Computed values

LaSc₂Ni₉ [P6₃/mmc]
functional: r2SCAN
5d-projected local density of states at the Fermi level per eV per lanthanum atom: 0.47
4f-projected local density of states at the Fermi level per eV per lanthanum atom: 0.062
3d-projected local density of states at the Fermi level per eV per scandium atom: 0.46
3d-projected local density of states at the Fermi level per eV per nickel atom: 0.83

NiPdSb [P4/nmm]
functional: r2SCAN
3d-projected local density of states at the Fermi level per eV per nickel atom: 0.81
4d-projected local density of states at the Fermi level per eV per palladium atom: 0.36
5s-projected local density of states at the Fermi level per eV per antimony atom: 0.067
5p-projected local density of states at the Fermi level per eV per antimony atom: 0.59

BaPt₄Zn₉ [I4/mcm]
functional: r2SCAN
5d-projected local density of states at the Fermi level per eV per barium atom: 0.77
5d-projected local density of states at the Fermi level per eV per platinum atom: 0.26
3d-projected local density of states at the Fermi level per eV per zinc atom: 0.011

Nb2CrMn5B2 [P4/mbm]
functional: r2SCAN
4d-projected local density of states at the Fermi level per eV per niobium atom: 0.61
3d-projected local density of states at the Fermi level per eV per chromium atom: 0.65
3d-projected local density of states at the Fermi level per eV per manganese atom: 0.60
2p-projected local density of states at the Fermi level per eV per boron atom: 0.14